Task: estimate the r²SCAN+D4 result for ClLuS (space group Pbcn).
Answer: total magnetic moment 0.00 μB/formula unit

Q: What does r2SCAN meta-GGA give for CeCl₆Tl₂ (space group Fm-3m)?
A: The total magnetic moment per formula unit is 0.00 μB.